Calculated properties

| formula | space group | system | measured | theory | remark | result |
|---|---|---|---|---|---|---|
| Pt2NiCu9 | P-3m1 | (0001) surface, 12.5 Å film | - | DFT-LDA | doubtful: the k-mesh, or the interpolation on it, may be too coarse | work function φ 5.29 eV |
| CaZn(SO4)2 | C2/m | - | - | r2SCAN meta-GGA | - | electron density-of-states effective mass 0.55 m_0; NC (300 K) 1e+19 per cm³; CB1–CB2 separation 1.22 eV; effective mass of a hole (m*h) 2.8 m_0; mh* (DOS) 3.8 m_0; 300 K effective density of valence-band states NV 1.9e+20 per cm³ |
| U3O8 (uranium(V,VI) oxide) | Cmmm | - | U3O8 (Amm2): density 8.3 g/cm³ (298 K) | r²SCAN+U | - | density ρ 8.28 g/cm^3; energy relative to competing phases 6 meV atom⁻¹ |
| orthorhombic Li3PO4(101)/cubic InP(100) heterostructure | - | - | - | r²SCAN+rVV10 with HSE06 band edges | - | valence-band offset (Li3PO4 minus InP) -3.61 eV; conduction-band offset (Li3PO4 minus InP) 2.98 eV |
| SrCr2O4 | Pnma | - | - | r2SCAN meta-GGA | - | density ρ 5.56 g/cm^3; energy relative to competing phases 45 meV atom⁻¹; cohesive energy per atom 5.51 eV/atom |
| LaRhO3 (lanthanum rhodium oxide) | Cmcm | - | - | r2SCAN meta-GGA | - | elastic stiffness C11 387 GPa; elastic stiffness C12 110 GPa; elastic stiffness C13 107 GPa; elastic stiffness C22 244 GPa; elastic stiffness C23 172 GPa; elastic stiffness C33 365 GPa |
| Ba4BiTe2Cl | I4/mmm | - | - | r²SCAN shifted to the HSE06 gap+SOC | - | static refractive index n(0) 2.64; high-frequency dielectric constant 6.96; refractive index at 589 nm 2.73; Δn (long-wavelength limit) 0.164; birefringence at 589 nm 0.161; direct absorption onset at α = 1 μm⁻¹ 0.74 eV |
| Nb1 Rh2 Zn1 | I4/mmm | - | - | r2SCAN meta-GGA | without LO-TO splitting | highest phonon wavenumber at q = 0 (without LO–TO splitting) 215 cm^-1 |